At the r²SCAN level, Sr2ZrTi(BO3)4 (space group P-1) shows a unit cell volume of 469.6 Å³ and a number of atoms in the cell of 40.